[PBEsol+DMFT] Heusler TiPd₂Sn: electronic heat capacity coefficient γ = 6.188 mJ/(mol K²)
[r²SCAN, harmonic, at constant volume] strontium acetylide (SrC2) (P2/c): harmonic heat capacity at 298 K by r2SCAN = 54.0 J/(mol K)
[PET-MAD, harmonic, at constant volume, on a structure that the potential relaxed and DFT didn't] SnSi₂O₅ (C2): harmonic heat capacity at 298 K by a learned potential = 133.6 J/(mol K)
[r2SCAN] V₂RhPd (P4/mmm): energy above hull = 70 meV/atom, cohesive energy = 5.03 eV/atom, states at Fermi level = 0.81 per eV per atom, unenhanced Sommerfeld coefficient = 7.60 mJ/(mol K²), density = 9.38 g/cm³
[r2SCAN] RuRh2Pt3 (P21/m): energy above hull = 29 meV/atom, cohesive energy = 5.71 eV/atom, states at Fermi level = 1.26 per eV per atom, unenhanced Sommerfeld coefficient = 17.88 mJ/(mol K²), density = 17.06 g/cm³, formation energy with spin-orbit coupling = -0.010 eV/atom
[r²SCAN+rVV10] a-Zr₀.₃₃Ti₀.₃Hf₀.₂₃Al₀.₁₄O₁.₉₃ (remark: a learned potential made the glass): vibrational entropy at 300 K = 2.14 k_B per atom, zero-point energy = 73.3 meV/atom
[r2SCAN] silver indium disulfide (AgInS2) (Pna2₁): isochoric heat capacity (50 K) = 37.6 J/(mol K), isochoric heat capacity (100 K) = 62.0 J/(mol K), isochoric heat capacity (200 K) = 85.2 J/(mol K), isochoric heat capacity (298 K) = 92.4 J/(mol K), isochoric heat capacity (600 K) = 98.0 J/(mol K), isochoric heat capacity (1000 K) = 99.2 J/(mol K)
[r2SCAN] LiYb₂Pt₂ (Immm): energy above hull = 0.0 meV/atom, cohesive energy = 4.41 eV/atom, states at Fermi level = 1.72 per eV per atom, unenhanced Sommerfeld coefficient = 20.30 mJ/(mol K²), density = 12.27 g/cm³, formation energy with spin-orbit coupling = -1.013 eV/atom
[r2SCAN] VFe₂B₄ (Immm): energy above hull = 3 meV/atom, cohesive energy = 6.02 eV/atom, states at Fermi level = 0.38 per eV per atom, unenhanced Sommerfeld coefficient = 6.23 mJ/(mol K²), density = 6.13 g/cm³
[r²SCAN+U] KCaPu₂Br₈ (P2/m): energy above hull = 26 meV/atom, states at Fermi level = 0.46 per eV per atom, unenhanced Sommerfeld coefficient = 13.1 mJ/(mol K²), density = 4.56 g/cm³, states at Fermi level with spin-orbit coupling = 0.51 per eV per atom
[r2SCAN] HfFeIrSn (F4̄3m): energy above hull = 135 meV/atom, cohesive energy = 5.81 eV/atom, states at Fermi level = 0.37 per eV per atom, unenhanced Sommerfeld coefficient = 3.48 mJ/(mol K²), density = 13.81 g/cm³, formation energy with spin-orbit coupling = -0.457 eV/atom
[PBEsol+DMFT] MnNi₃Te₃Se (R3m): electronic heat capacity coefficient γ = 11.656 mJ/(mol K²)
[PBEsol+DMFT] Ca2NiPd (Fm-3m), on the lattice of Ca2PtPd: electronic heat capacity coefficient γ = 5.204 mJ/(mol K²)
[PBEsol+DMFT] Pr₂Ni₂ON₃ (Fmmm): electronic heat capacity coefficient γ = 11.976 mJ/(mol K²)
[r2SCAN] La8CoAg2 (C2/m): energy above hull = 37 meV/atom, cohesive energy = 3.90 eV/atom, states at Fermi level = 0.86 per eV per atom, unenhanced Sommerfeld coefficient = 22.3 mJ/(mol K²), density = 6.83 g/cm³
[PBEsol+DMFT] Ba₂Pt₂RhAuB₄ (C222): electronic heat capacity coefficient γ = 7.76 mJ/(mol K²)
[r2SCAN] CaRh3Ge7 (R-3c): energy above hull = 33 meV/atom, cohesive energy = 4.60 eV/atom, states at Fermi level = 0.25 per eV per atom, unenhanced Sommerfeld coefficient = 6.5 mJ/(mol K²), density = 7.69 g/cm³
[r2SCAN] CeThSn₆ (P4/mmm): energy above hull = 10 meV/atom, cohesive energy = 4.16 eV/atom, states at Fermi level = 0.72 per eV per atom, unenhanced Sommerfeld coefficient = 13.60 mJ/(mol K²), density = 8.47 g/cm³, formation energy with spin-orbit coupling = -0.474 eV/atom
[r2SCAN] CaCu₄In (F4̄3m): energy above hull = 22 meV/atom, cohesive energy = 3.53 eV/atom, states at Fermi level = 0.45 per eV per atom, unenhanced Sommerfeld coefficient = 6.30 mJ/(mol K²), density = 7.32 g/cm³
[PBEsol+DMFT] Ti₂RuZn (P4/mmm): electronic heat capacity coefficient γ = 4.148 mJ/(mol K²)
[PBEsol+DMFT] FeSn2 (I4/mcm), -1.6% biaxial strain in the (001) plane: electronic heat capacity coefficient γ = 39.30 mJ/(mol K²)
[PET-MAD, harmonic, at constant volume, on a structure that the potential relaxed and DFT didn't] TiGa2Sn2 (Immm): harmonic heat capacity at 298 K by a learned potential = 119.5 J/(mol K)
[r2SCAN] V₄MoS₈ (P6₃/mmc): energy above hull = 128 meV/atom, cohesive energy = 4.74 eV/atom, states at Fermi level = 0.07 per eV per atom, unenhanced Sommerfeld coefficient = 2.1 mJ/(mol K²), density = 4.28 g/cm³
[r2SCAN] HfZrMoPt (P4mm): energy above hull = 32 meV/atom, cohesive energy = 6.49 eV/atom, states at Fermi level = 0.63 per eV per atom, unenhanced Sommerfeld coefficient = 6.00 mJ/(mol K²), density = 12.76 g/cm³, formation energy with spin-orbit coupling = -0.639 eV/atom
[r2SCAN] Sr2RhZn (Amm2): energy above hull = 53 meV/atom, cohesive energy = 2.95 eV/atom, states at Fermi level = 0.47 per eV per atom, unenhanced Sommerfeld coefficient = 4.44 mJ/(mol K²), density = 5.04 g/cm³
[PET-OMAD-S (machine-learned potential)] MgLaCuP₂ (P3m1): lowest optical phonon at the zone centre (negative if imaginary) = 96.88 cm⁻¹, mean linear thermal expansion coefficient at 300 K = 16.93 10⁻⁶/K, thermal expansion coefficient across the c axis at 300 K = 11.16 10⁻⁶/K, thermal expansion coefficient along the c axis at 300 K = 28.46 10⁻⁶/K, mean Grüneisen parameter at 300 K = 2.067, heat capacity at constant pressure at 300 K = 118.40 J/(mol K)
[PBEsol+DMFT] Co₃Ni₃Cu (P6₃/m): electronic heat capacity coefficient γ = 159.81 mJ/(mol K²)
[r2SCAN] Au9InBi2 (P-1): energy above hull = 57 meV/atom, cohesive energy = 3.14 eV/atom, states at Fermi level = 0.32 per eV per atom, unenhanced Sommerfeld coefficient = 9.0 mJ/(mol K²), density = 15.42 g/cm³, formation energy with spin-orbit coupling = 0.032 eV/atom
[r2SCAN] PtAl₂ alloyed with Ga at 6 of 14 Al positions: volume change on forming from the elements = 3.59 %, heat of formation = -0.829 eV/atom, energy above competing phases = 0.0082 eV/atom
[r2SCAN] MgAg₄Sn (C2/m): energy above hull = 29 meV/atom, cohesive energy = 2.80 eV/atom, states at Fermi level = 0.25 per eV per atom, unenhanced Sommerfeld coefficient = 3.48 mJ/(mol K²), density = 8.58 g/cm³, formation energy with spin-orbit coupling = -0.058 eV/atom
[r2SCAN] Ba₂Cu₃As₄ (Ibam): energy above hull = 0.0 meV/atom, cohesive energy = 3.72 eV/atom, states at Fermi level = 0.29 per eV per atom, unenhanced Sommerfeld coefficient = 6.12 mJ/(mol K²), density = 6.36 g/cm³
[r2SCAN] Sr₇Au₅ (C2/m): energy above hull = 40 meV/atom, cohesive energy = 3.15 eV/atom, states at Fermi level = 0.51 per eV per atom, unenhanced Sommerfeld coefficient = 14.4 mJ/(mol K²), density = 6.32 g/cm³, formation energy with spin-orbit coupling = -0.674 eV/atom